Q: What does HSE06+D3 give for tetragonal cesium superoxide?
A: The spin magnetic moment μS on the oxygen atom is 0.30 Bohr magnetons.